Calculated properties

According to r2SCAN, Fe2 Pd1 Pt1 [P4/mmm, tetragonal] (+0.8% isotropic strain within the (001) plane) has a magnetic moment of 1.78 μB per atom.

At the r2SCAN level, FeCoPd6 [P4/mmm] (-1.5% biaxial strain in the (001) plane) shows a magnetic moment of 0.95 μB per atom.

According to r2SCAN, SrIn14TcO24 [P-1] (remark: the magnetic order is undecided) has a magnetic moment of 0.07 μB per atom.

According to r2SCAN, B2 Co5 Fe8 [I4$_{1}$/amd, tetragonal] has a magnetic moment of 2.07 μB per atom.

At the r2SCAN level, Sc2BiSe [R-3m] shows a magnetic moment of 0.00 μB per atom.

At the AM05 level, NbCo2 [Immm] shows a magnetic moment of 0.48 μB per atom.

At the vdW-DF-C09 level, Ba2 Mn1 O6 Po1(110) surface [Fm$\bar{3}$m, cubic] (5.8 Å thick film) (remark: not the ground state) shows a magnetic moment of 0.30 μB per atom.

According to r2SCAN+rVV10, ThCo [Cmcm] has a magnetic moment of 0.00 μB per atom.

According to r2SCAN, Pd3 Pt1 Se4 [P4$_{2}$/m, tetragonal] has a magnetic moment of 0.00 μB per atom.

At the r2SCAN+D4 level, As3 Ge1 Si2 [Cm, monoclinic] shows a magnetic moment of 0.00 μB per atom.

According to r2SCAN+U, Cr1 Ge1 Mo1 O6 [P4$_{2}$nm, tetragonal] has a magnetic moment of 0.00 μB per atom.

According to r2SCAN, Co3 Ge2 Nb1 [P4/mmm, tetragonal] has a magnetic moment of 0.36 μB per atom.